We ran r2SCAN on GaAu6Mg (P4/mmm) and found that its small-sphere absorption in water over the 400–700 nm range is 23 μm²/μm³ and its small-sphere absorption in water over the 700–1350 nm range is 2.7 μm²/μm³.